Simulation summary

We ran r2SCAN+U and HSE06 on VP2O6 (C2/c) and found that its wavenumber of the highest-lying longitudinal polar phonon is 1355 cm-1.

When defect chalcopyrite CdGa2Se4 (I-4) is calculated with r2SCAN and r2SCAN+rVV10, the wavenumber of the highest-lying longitudinal polar phonon is 274 cm-1.

We ran PBEsol+U on Ca3Cu2O5 (Immm) and found that its wavenumber of the highest-lying longitudinal polar phonon is 682 cm-1.

When Ag2Cr2O7 (P-1) is calculated with r2SCAN, the wavenumber of the highest-lying longitudinal polar phonon is 998 cm-1.

We ran r2SCAN+U and HSE06 on CoKP3O9 (P-6c2) and found that its wavenumber of the highest-lying longitudinal polar phonon is 1343 cm-1.

We ran r2SCAN on USrBa2O6 (R-3) (remark: has imaginary modes) and found that its wavenumber of the highest-lying longitudinal polar phonon is 644 cm-1.

When ZrV(PO4)2 (C2/m) is calculated with r2SCAN+U and HSE06, the wavenumber of the highest-lying longitudinal polar phonon is 1250 cm-1.

We ran r2SCAN and r2SCAN+rVV10 on Sr2B2S5 (P1) and found that its wavenumber of the highest-lying longitudinal polar phonon is 972 cm-1.

We ran r2SCAN+U and HSE06 on Mn2Co2MgO8 (Imm2) and found that its wavenumber of the highest-lying longitudinal polar phonon is 739 cm-1.

We ran r2SCAN and HSE06 on copper aluminate (I4_1/amd) and found that its wavenumber of the highest-lying longitudinal polar phonon is 859 cm-1.

We ran r2SCAN on Dy3WO6(BO3) (P63) and found that its wavenumber of the highest-lying longitudinal polar phonon is 1384 cm-1.

When CaSrO2 (R-3m) is calculated with r2SCAN, the wavenumber of the highest-lying longitudinal polar phonon is 520 cm-1.

When GaY2SbO7 (Imma) is calculated with r2SCAN, the wavenumber of the highest-lying longitudinal polar phonon is 773 cm-1.

We ran r2SCAN on Na2CsBO3 (Pmmn) and found that its wavenumber of the highest-lying longitudinal polar phonon is 1301 cm-1.

We ran r2SCAN+rVV10 and HSE06 on C12H10MnN2O6 (C2/c) and found that its wavenumber of the highest-lying longitudinal polar phonon is 3479 cm-1.

When RhPS (P2_13) is calculated with r2SCAN, the wavenumber of the highest-lying longitudinal polar phonon is 473 cm-1.